Within r2SCAN, Ba1 P2 Pd8 [C2/m] is found to have a states at the Fermi level per eV per atom of its element (Ba 5d) of 0.21, a states at the Fermi level per eV per atom of its element (Pd 4d) of 0.26 and a states at the Fermi level per eV per atom of its element (P 3p) of 0.39.
Within r2SCAN, Ba3 Co4 Sn16 [I4/mmm] is found to have a sizes of spin moments (with spin-orbit coupling, Co) of 0.21 μB and a net spin moment (with spin-orbit coupling) of 0.70 μB per formula unit.
Within r2SCAN, a dilute Sb solute in L12 CrPt3 [Pm-3m] (remark: it replaces Cr; with a chemical potential of -1.19 eV for the replaced atom) is found to have a heat of solution from its element of -0.42 eV.
Within PET-OMat-S+D3(BJ) (machine-learned potential), chalcopyrite zinc tin phosphide [I-42d] ((100)-plane biaxial strain: +0.8%) is found to have a volume of 22.5 Å³ per atom.
Ni2GeO4 [Fd-3m] was studied in r2SCAN+U, where its nearest neighbours (Ge–O) equals 1.78 Å and its nearest neighbours (Ni–O) equals 2.06 Å.
Within HSE06 + SOC, conduction electrons in wurtzite Ge0.5Si0.5 [P63mc] is found to have a Seebeck coefficient at 600 K (doping 1e+18 per cm³) of -686 μV/K, a Seebeck coefficient at 600 K (doping 1e+19 per cm³) of -488 μV/K, a Seebeck coefficient at 600 K (doping 1e+20 per cm³) of -293 μV/K and a Seebeck coefficient at 600 K (doping 1e+21 per cm³) of -114 μV/K.
FrV5Te8 [C2/m] was studied in r2SCAN+rVV10, where its sizes of spin moments (with spin-orbit coupling, V) equals 2.09 μB, its sizes of spin moments (with spin-orbit coupling, Te) equals 0.14 μB and its net spin moment (with spin-orbit coupling) equals 10.26 μB per formula unit.
Be on B's site in Sr3SbBO3 [P63/mmc] (in the growth that favours it most) was studied in r2SCAN with HSE06 band edges (remark: further charges may be stable), where its formation energy with Fermi level in mid gap equals -0.09 eV.
Within r2SCAN, La1 Ni1 Pd1 Sb2 [P4/nmm] is found to have a mean Bader charge (La) of 1.58 e, a mean Bader charge (Ni) of -0.36 e, a mean Bader charge (Pd) of -0.79 e and a mean Bader charge (Sb) of -0.21 e.
A substitutional iron impurity at the silicon site in non-crystalline silicon-nitrogen-oxygen (36.4 at.% Si, 18.2 at.% N and 45.5 at.% O) was studied in HSE06 (remark: this method missed its lab check in oxides; a learned potential made the glass; HSE06 spreads holes too much in silica), where its standard deviation over sites of the vertical level above valence band (charge 0 to -1) equals 0.49 eV and its standard deviation over sites of the vertical level above valence band (charge -2 to -1) equals 1.02 eV.
Within r2SCAN+U, Cr3 Li4 O16 Sn2 V3 [P1] is found to have an electrons per atom (filled shells, Cr 3d) of 4.1, a band centre from the valence band top (filled shells, Cr 3d) of -2.84 eV, an electrons per atom (filled shells, Sn 5s) of 0.7, a band centre from the valence band top (filled shells, Sn 5s) of -7.68 eV, an electrons per atom (filled shells, Sn 5p) of 0.9 and a band centre from the valence band top (filled shells, Sn 5p) of -5.45 eV.
Within r2SCAN, Cu4 Mn1 Se4 [I-42m] is found to have a bulk modulus of 68 GPa.